Compound  Space group  Functional  Unit-cell volume (5 atoms) [Å³]  Volume per atom [Å³]
BiRuO3  Pm-3m  DFT-LDA  59.99  12.00